Y3Co7Ru2 in R-3m | DFT (r2SCAN) | volume of the unit cell (hexagonal axes) 553.1 Å³ | number of atoms in the cell 36 | volume per atom 15.36 Å³
RbPrSiTe4 in P21/m | r2SCAN+rVV10 | volume of the unit cell 507.6 Å³ | number of atoms in the cell 14
uranium trisilicide in Pm-3m, no. 221 | BEEF-vdW | unit-cell volume 65.12 Å³ | number of formula units Z 1 | volume per atom 16.28 Å³
Al2CO in P-4m2 | PET-OMAD-S (machine-learned potential) | unit cell volume (Z = 1) 44.18 Å³ | volume per atom 11.04 Å³
W2Nb in I4/mmm, no. 139 | PBE+SOC | cell volume V 99.92 Å³ | number of atoms in the cell 6
Li6SiO4Cl2 in F-43m, no. 216 | r2SCAN+rVV10 | unit cell volume 631.3 Å³ | number of formula units Z 4
LaBiAl2O6 in R32 | DFT (r2SCAN) | volume of the conventional unit cell (hexagonal axes, Z = 3) 324.7 Å³
InBP2 in R3m, no. 160 | DFT (PBE) | unit cell volume (hexagonal axes, Z = 3) 222.7 Å³
MoAlGe in Fdd2, no. 43 | DFT (r2SCAN) | volume of the unit cell (24 atoms) 358.3 Å³
Hf4Zn2In5 in P2/m, no. 10 | DFT (PBEsol) | unit cell volume (Z = 1) 218.9 Å³
LaRh2B2C in I4/mmm, no. 139 | MACE-MPA-0 (machine-learned potential) | cell volume V 157.2 Å³ | number of formula units Z 2
La2Pt3Ga4Sn in P-4m2 | DFT (r2SCAN) | cell volume (10 atoms) 203.6 Å³